DFT results

[DFT-PBE] TiS2 in Immm: unit-cell volume = 193.1 Å³, number of formula units Z = 4
[r²SCAN+rVV10] LiBiP2S6 in P-1: cell volume V = 428.6 Å³, number of formula units Z = 2, volume per atom = 21.43 Å³
[vdW-DF3-opt2] LaScO₃ in P6₃/mmc, #194: unit-cell volume = 149.7 Å³, number of atoms in the cell = 10
[r²SCAN+rVV10] CmBO₃ in P2₁/m, #11: volume of the unit cell = 119.0 Å³, number of atoms in the cell = 10